{"compound": "IrO2", "space_group": "P42/mnm, tetragonal", "method": "PET-MAD-S 1.6 (machine-learned potential)", "unit cell volume [Å³]": 63.86, "number of atoms in the cell": 6}
{"compound": "zircon-type ScPO4", "space_group": "I41/amd", "method": "AM05", "unit cell volume (24 atoms) [Å³]": 252.0}
{"compound": "Ag2CdTiTe4", "space_group": "I-42m, tetragonal", "method": "PET-OMat-S (machine-learned potential)", "unit cell volume [Å³]": 531.5, "number of atoms in the cell": 16}
{"compound": "Sc2SbSe", "space_group": "P4/mmm, tetragonal", "method": "DFT-LDA", "unit cell volume [Å³]": 87.05, "number of formula units Z": 1, "volume per atom [Å³]": 21.76}
{"compound": "Mg5S4Se", "space_group": "R3m", "method": "PET-OMat-S (machine-learned potential)", "unit cell volume (hexagonal axes, 30 atoms) [Å³]": 714.9, "volume per atom [Å³]": 23.83}
{"compound": "TaNbP2", "space_group": "P-6m2, hexagonal", "method": "DFT (PBEsol)", "unit cell volume [Å³]": 62.90, "number of formula units Z": 1}
{"compound": "Mo3Mn", "space_group": "Cmmm, orthorhombic", "method": "AM05", "unit cell volume (8 atoms) [Å³]": 113.7}
{"compound": "Hf2Ta3C5", "space_group": "R-3m, rhombohedral", "method": "DFT (PBEsol)", "unit cell volume (hexagonal axes, Z = 3) [Å³]": 343.8}
{"compound": "Ba2N", "space_group": "R-3m, rhombohedral", "method": "PET-MAD-S 1.6 (machine-learned potential)", "unit cell volume (hexagonal axes, Z = 3) [Å³]": 307.4}
{"compound": "Ta3W2Co", "space_group": "P4/mmm, tetragonal", "method": "DFT (PBEsol)", "unit cell volume (6 atoms) [Å³]": 94.20}
{"compound": "TeMoO6", "space_group": "P4mm", "method": "PET-OMAD-S (machine-learned potential)", "unit cell volume [Å³]": 114.4, "number of atoms in the cell": 8, "volume per atom [Å³]": 14.30}
{"compound": "Cu2CdO4", "space_group": "P42/mmc, tetragonal", "method": "r²SCAN+U", "unit cell volume [Å³]": 174.7, "number of atoms in the cell": 14}
{"compound": "Ba2Cd17", "space_group": "R-3m, rhombohedral", "method": "r2SCAN meta-GGA", "unit cell volume (hexagonal axes) [Å³]": 1382, "number of formula units Z": 3, "volume per atom [Å³]": 24.24}
{"compound": "Co2PtPd", "space_group": "I4/mmm, tetragonal", "method": "DFT (PBE)", "unit cell volume [Å³]": 107.1, "number of atoms in the cell": 8}
{"compound": "Na2Au", "space_group": "I4/mcm, tetragonal", "method": "r2SCAN meta-GGA", "unit cell volume [Å³]": 298.7, "number of atoms in the cell": 12, "volume per atom [Å³]": 24.89}
{"compound": "NaO", "space_group": "P-6m2, hexagonal", "method": "MACE-MPA-0+D3(BJ) (machine-learned potential)", "unit cell volume (4 atoms) [Å³]": 52.93, "volume per atom [Å³]": 13.23}
{"compound": "Li2Zn2GaSb", "space_group": "Pm", "method": "DFT (PBE)", "unit cell volume [Å³]": 335.1, "number of formula units Z": 3}
{"compound": "MgSe", "space_group": "P63mc, hexagonal", "method": "DFT (PBE)", "unit cell volume [Å³]": 538.1, "number of atoms in the cell": 20}
{"compound": "Mg3Cu2Se5", "space_group": "R-3m, rhombohedral", "method": "DFT (PBEsol)", "unit cell volume (hexagonal axes, Z = 3) [Å³]": 560.2, "volume per atom [Å³]": 18.67}
{"compound": "Li2Ag5", "space_group": "C2/m, monoclinic", "method": "DFT (PBEsol)", "unit cell volume [Å³]": 224.3, "number of formula units Z": 2}
{"compound": "Sr3CaS4", "space_group": "Cmmm, orthorhombic", "method": "MACE-MPA-0+D3(BJ) (machine-learned potential)", "unit cell volume [Å³]": 412.0, "number of formula units Z": 2}
{"compound": "Cu5Ni2O7", "space_group": "P1, triclinic", "method": "r2SCAN meta-GGA", "unit cell volume [Å³]": 135.5, "number of atoms in the cell": 14, "volume per atom [Å³]": 9.680}
{"compound": "Ta3Ga", "space_group": "Pm-3n, cubic", "method": "mBEEF", "unit cell volume [Å³]": 133.6, "number of formula units Z": 2}
{"compound": "SrMnRhO6", "space_group": "P312", "method": "r2SCAN meta-GGA", "unit cell volume [Å³]": 118.2, "number of atoms in the cell": 9}